DFT results

According to r2SCAN+rVV10, I4/mcm AgAuF4(112) on R-3m TlErS2(0001) has an interfacial work of separation of 0.489 J/m^2, a d_min (film–substrate) of 2.83 Å and an interface dipole of 1.97 eV.
According to r2SCAN meta-GGA, strontium palladium tin phosphide (Sr2Pd6SnP) in R-3m has a formation energy per atom of -0.72 eV atom⁻¹.
At the r2SCAN meta-GGA level, gadolinium hafnium oxide (Gd4Hf3O12) in P-1 shows a largest local spin moment inside an integration sphere of 6.85 μB.
According to r2SCAN with spin–orbit coupling, holes in BaCu2F8 in C2 (remark: The undoped crystal's own electrons and holes change the coefficient by 10 μV/K or more up to 10¹⁹ per cm³ at 900 K, and the second set's often at heavier doping and lower temperature too. Those values hang on the gap, and on giving electrons and holes the same relaxation time. r2SCAN usually makes a gap too narrow. HSE06 gives these bands a gap of 3.42 eV; The holes are so heavy that they may hop rather than move in bands, which the calculation assumes) has a thermopower at 900 K for a doping level of 1e+18 cm⁻³ of 430 μV/K, a thermopower at 900 K for a doping level of 1e+19 cm⁻³ of 616 μV/K, a thermopower at 900 K for a doping level of 1e+20 cm⁻³ of 434 μV/K and a thermopower at 900 K for a doping level of 1e+21 cm⁻³ of 232 μV/K.
According to PET-OMAD-S (machine-learned potential), Mg3ZnSe4 in R-3m has a modulus of rigidity (Hill average) of 37.45 GPa, a polycrystalline Young's modulus (Hill) of 94.59 GPa, a second-order elastic constant C11 of 115.4 GPa, a second-order elastic constant C12 of 43.72 GPa, a second-order elastic constant C13 of 40.24 GPa and a second-order elastic constant C33 of 118.8 GPa.
At the r2SCAN meta-GGA level, HfPd4Al3 in R-3m shows a formation energy per atom of -0.82 eV atom⁻¹.
At the r2SCAN meta-GGA level, Ti5NbSn2 intermetallic in I4/mmm shows a N(E_F) including spin-orbit coupling of 0.70 per eV per atom.
At the r2SCAN+rVV10 with HSE06 band edges level, the point defect Te_Sb in Sb2Se3 in C2/m (Wyckoff position 4i (0.3, 0, 0.86), at the chemical potential limit that most favours the defect) (remark: further charges may be stable) shows a charge-state +1 formation energy (E_F at the VB maximum) of -0.01 eV and a charge-state -1 formation energy (E_F at the VB maximum) of 1.49 eV.